compound & symmetry & theory & states at the Fermi level [per eV per atom] \\
\hline
PtLa₂NaO₆ & P2₁/c, no. 14 & DFT-r2SCAN & 0.31 \\
Sr4Pt & Cmce & r2SCAN+rVV10 & 0.64 \\
Al₃Cu₂Ni & Cmmm, no. 65 & DFT-r2SCAN & 0.15 \\
RhRuNbGe & I-4m2, no. 119 & DFT-r2SCAN & 0.28 \\
Al₄ZnIr₃Ca₂ & P-4m2, no. 115 & DFT-r2SCAN & 0.45 \\
In₂AgCa₆ & P-3m1, no. 164 & DFT-r2SCAN & 0.17 \\
WTa₈ & I4/mmm, no. 139 & DFT-r2SCAN & 1.09 \\
AgMgSrBa & Amm2, no. 38 & DFT-r2SCAN & 0.70 \\
BaSrIn6 & P-6m2 & DFT-r2SCAN & 0.50 \\
Rh₆Mg₂C & Fm-3m, no. 225 & DFT-r2SCAN & 0.61 \\
Ge5Se6 & C2/m & DFT-r2SCAN & 0.38 \\
Ca6PtBi2 & P-62m & r2SCAN+rVV10 & 0.45 \\
Fe₁₀ZrSi₂ & Immm, no. 71 & DFT-r2SCAN & 0.53 \\
Ag₃Cu & C2/m, no. 12 & DFT-r2SCAN & 0.27 \\
Ag₃Mg₃Sc₂ & R3m, no. 160 & DFT-r2SCAN & 0.67 \\
GaFe₆Ti & Cmmm, no. 65 & DFT-r2SCAN & 0.40 \\